First-principles data

## Ca$_{2}$ZnF$_{6}$ (space group P-3m1)
PET-MAD-S 1.6 (machine-learned potential) results
ΔH$_{f}$: -3.58 eV/atom

## K$_{4}$(O$_{2}$)Br$_{3}$ (space group C2/c)
r2SCAN+rVV10 results
ΔH$_{f}$: -1.60 eV/atom

## Cm2TeI2 (space group R-3m)
r2SCAN+rVV10 results
ΔH$_{f}$: -1.42 eV/atom

## TiSn$_{2}$S$_{4}$Se$_{2}$ (space group C2/m)
r2SCAN+rVV10 results
ΔH$_{f}$: -0.80 eV/atom